Calculated properties

Cs2F4Hg (I4/mmm) was studied in r2SCAN, where its highest phonon frequency equals 425 cm-1, its highest longitudinal phonon frequency at gamma equals 383 cm-1, its mean phonon frequency equals 132 cm-1, its Debye temperature of the mean phonon frequency equals 252 K, its widest phonon gap equals 0 cm-1 and its zero point energy equals 24.5 meV/atom.